DFT results

| formula | symmetry | theory | remark | result |
|---|---|---|---|---|
| tetragonal GdPdSn2 intermetallic | #129 | PET-OMat-S (machine-learned potential) | - | unit-cell volume (8 atoms) 190.1 Å³ |
| rhombohedral scandium gallium nitride (ScGaN2) | #166 | PET-OMAD-S+D3(BJ) (machine-learned potential) | - | unit-cell volume (hexagonal axes) 120.6 Å³; number of formula units Z 3 |
| cubic LiRuGa2 intermetallic | #225 | DFT (LDA) | - | unit-cell volume (16 atoms) 210.2 Å³ |
| rhombohedral lithium thallium gallium fluoride (LiTl2GaF6) | #166 | DFT (r2SCAN) | - | unit-cell volume (hexagonal axes, Z = 6) 848.4 Å³ |
| monoclinic calcium titanium niobium nitride (Ca2TiNbN4) | #10 | DFT (r2SCAN) | - | unit-cell volume (8 atoms) 94.48 Å³ |
| tetragonal magnesium molybdenum silicide (MgMo2Si2) | #127 | SOGGA | - | unit-cell volume 142.9 Å³; number of atoms in the cell 10 |
| trigonal GeAsSe | #164 | r²SCAN+rVV10 | - | unit-cell volume (Z = 2) 136.8 Å³; volume per atom 22.80 Å³ |
| monoclinic BaSrSb2As2 | #6 | MACE-MPA-0 (machine-learned potential) | - | unit-cell volume 187.8 Å³; number of formula units Z 1 |
| tetragonal Zr2Fe intermetallic | #139 | DFT (r2SCAN) | - | unit-cell volume 112.5 Å³; number of atoms in the cell 6 |
| tetragonal rubidium potassium rhenium oxide (Rb2KReO4) | #82 | DFT (r2SCAN) | - | unit-cell volume 321.1 Å³; number of atoms in the cell 16 |
| Ni2CuAl3 | Cmmm | MACE-MPA-0 (machine-learned potential) | - | unit-cell volume (12 atoms) 147.4 Å³ |
| rutile-type ruthenium dioxide | - | r²SCAN+D3(BJ) | - | unit-cell volume 61.99 Å³; number of atoms in the cell 6; volume per atom 10.33 Å³ |
| tetragonal Co2Cu2Al intermetallic | #139 | SevenNet-l3i5 (machine-learned potential) | doubtful: it relaxed to a cell whose proportions differ from the given one's by over 8% | unit-cell volume 116.5 Å³; number of formula units Z 2; volume per atom 11.65 Å³ |
| B2 PdCu | Pm-3m | DFT (PBEsol) | - | unit-cell volume 25.97 Å³; number of formula units Z 1 |
| orthorhombic KSrVO4 (potassium strontium vanadate) | #19 | DFT (r2SCAN) | - | unit-cell volume (28 atoms) 431.5 Å³ |
| cubic perovskite magnesium metastannate | - | DFT (PBE) | - | unit-cell volume 65.31 Å³; number of formula units Z 1 |